- Ca4RuO6 (space group R-3c): HSE06 (remark: other calculations of this phase find no net moment) net magnetic moment per formula unit 2.00 μB
- Rb2CuNiCl6 (space group P-3m1): PBEsol (remark: another spin order may be lower) net moment per formula unit 1.0 μB